First-principles data

| Compound | Symmetry | Theory | Result |
|---|---|---|---|
| BiOF | R-3m | PET-OMat-S+D3(BJ) (machine-learned potential) | unit cell volume (hexagonal axes) 277.8 Å³; number of formula units Z 6 |
| La<sub>2</sub>Pt<sub>4</sub>AlGe<sub>3</sub> | P-4m2, #115 | DFT-r2SCAN | unit cell volume (10 atoms) 194.2 Å³ |
| In2O2ClBr | Pmm2 | PET-MAD-S 1.6+D3(BJ) (machine-learned potential) | unit cell volume 121.2 Å³; number of formula units Z 1 |
| SnTe2 | Fd-3m | PET-MAD-S 1.6 (machine-learned potential) | unit cell volume (Z = 16) 1616 Å³ |
| Te | P3<sub>1</sub>21, #152 | DFT-PBEsol | unit cell volume (3 atoms) 96.09 Å³ |
| CdHgSSe | P3m1, #156 | DFT (LDA) | unit cell volume 103.7 Å³; number of formula units Z 1 |
| BaMgPdZn | Cm, #8 | DFT-PBEsol | unit cell volume 204.1 Å³; number of atoms in the cell 8; volume per atom 25.51 Å³ |
| KBrF<sub>6</sub> | R-3, #148 | r2SCAN+D4 | unit cell volume (hexagonal axes, Z = 3) 346.4 Å³ |